First-principles data

PBE+D3(BJ) predicts that CdCl2-type CdBr2 (R-3m) (at 2 GPa) has a lattice constant a of 3.932 angstrom, a length of lattice vector c of 18.07 angstrom, a theoretical density of 5.607 g/cc, an average nearest-neighbor distance ⟨dNN⟩ of 2.769 angstrom, a shortest Br–neighbor distance in the first coordination shell of 2.769 angstrom and a maximum distance from Br to its first-shell neighbors of 2.769 angstrom. Experimentally, CdBr2 (R-3m) at ambient pressure has a = 3.95 Å and a density of 5.19 g/cm³ (298 K).

anisotropic Eliashberg theory in r2SCAN predicts that Zr₄N₃S (P6₃/mmc) has a superconducting transition temperature from anisotropic Eliashberg theory with the r2SCAN functional of 4.3 K.

GGA-PBEsol predicts that Sc3TlN (Pm-3m) has a lowest principal resistivity ρ_min at room temperature (phonon scattering only) of 20.26 μΩ·cm, an electrical resistivity anisotropy ratio (max/min) of 1.00 and a square-wire resistivity ρ (w = 8 nm, T = 300 K) of 39.7 μΩ·cm.

r²SCAN predicts that cubic double perovskite Sr₂AlNbO₆ has an atomic volume of 11.8 A^3/atom.

r2SCAN+rVV10, averaged at 300 K predicts that K₂CrAs (Cmcm) has an average hole effective mass of 2.49 m0.

GGA-PBEsol gives Ni3CuIn2 (P-6m2) an elastic stiffness constant C33 of 219.4 GPa, an elastic stiffness constant C44 of 45.10 GPa, a direction-averaged Drude plasma frequency of 4.190 eV, a basal-plane Drude plasma energy ħω_p of 3.679 eV, a Drude plasma frequency for light polarized along c of 5.059 eV and a mean ρ0 × λ over crystal directions of 13.91 10⁻¹⁶ Ω m².

HSE predicts that Cs₂SiF₆ (Fm3̄m) has a calculated direct gap Eg^dir of 9.54 eV.

MACE-MPA-0 (machine-learned potential) predicts that TaVC2 (P-6) has a min. optical phonon freq. at Γ (imag. as negative) of 91.10 cm-1.